Computed values

With HSE, we obtain for a B$_{\mathrm{Si}}$-N$_{\mathrm{O}}$ pair in sinoite (Si$_{2}$N$_{2}$O) a complex binding energy (isolated defects minus complex) for B$_{\mathrm{Si}}^{+1}$ + N$_{\mathrm{O}}^{+1}$ -> (B$_{\mathrm{Si}}$-N$_{\mathrm{O}}$)$^{+2}$ of 1.85 eV, a complex binding energy (isolated defects minus complex) for B$_{\mathrm{Si}}^{0}$ + N$_{\mathrm{O}}^{+1}$ -> (B$_{\mathrm{Si}}$-N$_{\mathrm{O}}$)$^{+1}$ of 1.69 eV, a complex binding energy (isolated defects minus complex) for B$_{\mathrm{Si}}^{0}$ + N$_{\mathrm{O}}^{0}$ -> (B$_{\mathrm{Si}}$-N$_{\mathrm{O}}$)$^{0}$ of 1.11 eV, a complex binding energy (isolated defects minus complex) for B$_{\mathrm{Si}}^{-1}$ + N$_{\mathrm{O}}^{0}$ -> (B$_{\mathrm{Si}}$-N$_{\mathrm{O}}$)$^{-1}$ of 0.34 eV and a complex binding energy (isolated defects minus complex) for B$_{\mathrm{Si}}^{-1}$ + N$_{\mathrm{O}}^{-1}$ -> (B$_{\mathrm{Si}}$-N$_{\mathrm{O}}$)$^{-2}$ of -1.28 eV.